{"compound": "NiGeO3", "space_group": "R3c", "method": "PBEsol", "remark": "not the ground state", "unit cell volume (hexagonal axes, 30 atoms) [Å³]": 281.9}
{"compound": "Ni4WTi5", "space_group": "P4/mmm", "method": "MACE-MPA-0 (machine-learned potential)", "unit cell volume [Å³]": 141.0, "number of formula units Z": 1}